Computed values

r2SCAN predicts that anti-K2NiF4-type Ca$_4$Bi$_2$O has a unit-cell volume of 371.8 Å³, a number of formula units Z of 2 and a volume per atom of 26.56 Å³. MS1 predicts that YScCS (space group P$\bar{6}$m2) has a cell volume of 139.6 Å³, a number of atoms in the cell of 8 and a volume per atom of 17.45 Å³. SCAN predicts that molybdenum (space group Im$\bar{3}$m) has a volume of the conventional unit cell (2 atoms) of 31.20 Å³ and a volume per atom of 15.60 Å³. HSE06 predicts that K$_2$Ba$_2$Te$_2$O$_9$ (space group P$\bar{3}$m1) has a cell volume V of 226.2 Å³ and a number of formula units Z of 1. PBE predicts that Mg$_2$ZrTiO$_6$ (space group I4/m) has a unit cell volume of 232.8 Å³ and a number of formula units Z of 2. PET-OMat-S (machine-learned potential) predicts that Na2TlGaSe6 (space group Cm) has a unit cell volume of 581.3 Å³ and a number of atoms in the cell of 20. r2SCAN gives Nb$_4$Ni$_7$Al$_4$ (space group P$\bar{4}$3m) a unit cell volume (15 atoms) of 205.3 Å³. rev-vdW-DF2 gives CsGaO$_2$ (space group P4/mmm) a volume of the conventional unit cell of 72.67 Å³ and a number of formula units Z of 1. PBEsol predicts that Sr$_2$HfZrO$_6$ (space group Fm$\bar{3}$m) has a volume of the conventional unit cell of 557.4 Å³ and a number of formula units Z of 4. HSE06 predicts that MoCu3 (space group Pm-3m) (remark: not the ground state; doubtful) has a cell volume V (Z = 1) of 54.72 Å³ and a volume per atom of 13.68 Å³. r2SCAN+U gives Li2CoSnO4 (space group I-4m2) a cell volume of 155.5 Å³, a number of formula units Z of 2 and a volume per atom of 9.720 Å³. PBEsol predicts that In$_3$Al$_2$P$_3$As$_2$ (space group R3m) has a unit cell volume (hexagonal axes) of 731.5 Å³ and a number of formula units Z of 3.